compound, symmetry, case, theory, result
SnZn₂AuBa, No. 107, -, PET-MAD-S 1.6 (machine-learned potential), Voigt–Reuss–Hill shear modulus 20.68 GPa; E_VRH 55.30 GPa; single-crystal elastic constant C11 94.38 GPa; single-crystal elastic constant C12 26.70 GPa; single-crystal elastic constant C13 47.42 GPa; single-crystal elastic constant C33 77.64 GPa
Mn₃CoO₈, No. 186, at a temperature of 300 K, r2SCAN+U, phononic part of the thermal conductivity 32 W m-1 K-1; isotopically pure κph 32 W m-1 K-1; κL at 100 nm grain size 15 W m-1 K-1; phonon thermal diffusivity Dph 11 mm²/s; constant-volume heat capacity 2.88 MJ/(m³ K); heat-capacity-weighted anharmonic linewidth (% of frequency) 0.48